Calculated properties

| Formula | Symmetry | System | Method | Energy of cleavage [J m-2] |
|---|---|---|---|---|
| trigonal Lu<sub>2</sub>SnCl<sub>2</sub> | P-3m1, no. 164 | atomically thin sheet, 2-layer slab | r2SCAN+D3(BJ) | 0.25 |